formula & symmetry & functional & result \\
\hline
MoRuAu & Fmm2, orthorhombic & r²SCAN & volume of the conventional unit cell 188.3 Å³; number of formula units Z 4 \\
Li$_2$PuZr$_2$S$_6$ & C2/m, monoclinic & r²SCAN & unit cell volume (22 atoms) 460.2 Å³; volume per atom 20.92 Å³ \\
V7S8 & P-3m1 & PBE & unit cell volume 221.2 Å³; number of atoms in the cell 15 \\
YSc$_2$Ga$_2$N$_5$ & R3m, rhombohedral & r²SCAN & unit cell volume (hexagonal axes, 30 atoms) 335.8 Å³; volume per atom 11.19 Å³ \\
galena (PbS) & Fm-3m & SevenNet-0 (machine-learned potential) & cell volume V 217.1 Å³; number of formula units Z 4; volume per atom 27.14 Å³ \\
In$_2$CoF$_4$ & I4/mmm, tetragonal & PBEsol & volume of the conventional unit cell 224.8 Å³; number of formula units Z 2 \\
TaV$_2$B$_6$ & R$\bar{3}$m, rhombohedral & PET-OMAD-S (machine-learned potential) & volume of the unit cell (hexagonal axes) 221.2 Å³; number of atoms in the cell 27 \\
HoAsO4 & I41/a & r2SCAN+rVV10 & conventional cell volume 272.4 Å³; number of formula units Z 4; volume per atom 11.35 Å³ \\